Simulation summary

Calculations on NaCl-type SnSe with Meep, on r2SCAN+rVV10 yield a polarization extinction ratio (PER) of the wire grid at 193 nm of 7.4 dB and a wire-grid polarizer transmittance at 193 nm of 21 %.